{"compound": "Sr2RhO4", "space_group": "I4/mmm", "method": "DFT (PBE)", "net magnetic moment [μB/formula unit]": 1.07}
{"compound": "MnCo3", "space_group": "P4/mmm", "method": "DFT-LDA", "net magnetic moment [μB/formula unit]": 7.58}